L12 TaRh₃, T = 600 K by r2SCAN => median heat-carrier MFP 13 nm, median v_g (heat carriers) 1.8 km/s, median relaxation time of heat-carrying phonons 6.7 ps
Ba₇PtAg₄ (Cm, #8) by r2SCAN => average volume per atom 42.0 Å^3/atom
RbCoNpN₃ (P1̄, #2) by r2SCAN => Co quadrupolar coupling constant C_Q (absolute value) 33.3 MHz, maximum cobalt nuclear quadrupole resonance (NQR) frequency 6.67 MHz
Y₃ZrO₆ (R3̄, #148) by r2SCAN => magnetization M 0.00 μ_B/atom